- TaIrPd2 (Amm2): r2SCAN ε2^inter(0.5 eV) 33, ε2^inter(0.75 eV) 34, ε2^inter(1 eV) 31, ε2^inter(1.25 eV) 29, ε2^inter(1.5 eV) 32, ε2^inter(2 eV) 32